First-principles data

Mg3CdTe4 (space group P-43m), interstitial Fe; r²SCAN+rVV10, against HSE06's band edges; donor level below the CBM 0.31 eV; ionization energy of the deepest defect level, measured from the nearer band edge 0.87 eV
AgAuIn4 (space group P4/mmm); r²SCAN; unscreened plasma energy of the conduction electrons 7.50 eV; smallest principal value of unscreened ħω_p 7.42 eV; lowest plasmon frequency 9.93 eV; plasmonic quality factor −ε1/ε2 at 633 nm 0.66; opaque-surface solar absorptance α_sol 21 %; daylight transmittance of a 10 nm film 13 %
La2Pd4AgGa3 (space group P-4m2); r²SCAN; 5d-projected local density of states at the Fermi level per eV per lanthanum atom 0.74; 4f-projected local density of states at the Fermi level per eV per lanthanum atom 0.10; 4d-projected local density of states at the Fermi level per eV per palladium atom 0.27; 4d-projected local density of states at the Fermi level per eV per silver atom 0.056; 4s-projected local density of states at the Fermi level per eV per gallium atom 0.076; 4p-projected local density of states at the Fermi level per eV per gallium atom 0.63
Lu2Ni2O7 (space group Fd-3m); BEEF-vdW; VRH Poisson's ratio 0.262; aggregate compressional wave velocity VP 6.292 km/s; speed of sound (shear waves, polycrystal) 3.571 km/s; Debye temperature (elastic) 532.7 K
GaPO4 (space group P21); r²SCAN; distance to the convex hull 22 meV/atom; atomisation energy per atom 5.22 eV/atom; density 3.04 g/cc; vs expt.: GaPO4 (trigonal (quartz form), P3121): density = 3.54 g/cm³ (X-ray density)
ZrO2, Cl migration by the interstitial mechanism, tetragonal, charge -1; r²SCAN (remark: The r2SCAN search in the smaller supercell gave a path whose top lies 0.7 eV above this path's highest saddle in that same cell; With this defect the whole of the smaller supercell can distort from the tetragonal structure, and fall in r2SCAN by 1.8 eV; The lowest form's or the saddle's largest moves, in the smaller cell and then in HSE06, add up to over 0.8 Å, so HSE06's value is less sure; this method missed its lab check); (0 0 1) in-plane migration barrier 0.95 eV
K2Ca2USe6 (space group C2/m); r²SCAN+rVV10; U–Se nearest-neighbor distance 2.70 angstrom; Ca–Se nearest-neighbor distance 2.93 angstrom; K–Se nearest-neighbor distance 3.27 angstrom
CuIn2AsTe2 (space group I-4m2); r²SCAN+rVV10; S11 + S12 at 0 K 15.3 1/TPa; compliance coefficient S13 (0 K) -9.06 1/TPa; compliance coefficient S33 (0 K) 24.2 1/TPa
Ta2Mo4C3 (space group C2/m), -0.8% biaxial strain in the (001) plane; r²SCAN; cell volume per atom 12.8 Å³ per atom
AgGaI4 (space group I-4); r²SCAN + spin-orbit coupling; VB split-off energy 0.79 eV; spin-orbit-induced spin splitting in the valence band 0.00 meV; valence-band spin-splitting constant 0.12 eV Å; spin splitting of the conduction band 3 meV; conduction-band spin-splitting coefficient α 0.12 eV Å
PdPtB (space group Pmn21), 1 + 1 superlattice; MACE-MPA-0 (machine-learned potential) (remark: doubtful: it relaxed to a cell whose proportions differ from the given one's by over 8%); compression modulus 201 GPa
defect stannite ZnGa2S4; r²SCAN + spin-orbit coupling; spin-orbit-induced spin splitting in the valence band 0.00 meV; spin splitting of the conduction band 0.00 meV
TaNi12Si3 (space group P4/mmm); r²SCAN; unscreened plasma energy of the conduction electrons 2.19 eV; smallest principal value of unscreened ħω_p 1.28 eV; lowest plasmon frequency 19.36 eV; plasmonic quality factor −ε1/ε2 at 633 nm 0.26; opaque-surface solar absorptance α_sol 37 %; daylight transmittance of a 10 nm film 18 %
SrPdIn2 (space group Cmcm); r²SCAN; electron–phonon coupling constant λ 0.37; relative contribution of the three lowest phonon branches to λ 32 %; critical temperature for superconductivity 0.00 K; superconducting critical temperature Tc (anisotropic calculation) 0.00 K; phonon-enhanced Sommerfeld coefficient 5.4 mJ/(K² mol of formula units); Fermi-level density of states g(EF) summed over spin 0.42 per eV per atom
W3Al2GeSi3 (space group C2); r²SCAN; plasma frequency 2.83 eV; rms band velocity at the Fermi level 3.27 ×10⁵ m/s; resistivity–mean free path product (ρλ) 22.9 ×10⁻¹⁶ Ω m²; minimum plasma energy ħω_p 2.30 eV; ωp,max 3.65 eV; resistivity–mean free path product along the best axis 15.9 ×10⁻¹⁶ Ω m²
Ho2CF2 (space group P-3m1); HSE (remark: 4f levels left out); calculated VBM–CBM gap 1.93 eV